## tetragonal Zn₂SiSe₄ in #82
HSE results
formation energy from the elements: -0.69 eV atom⁻¹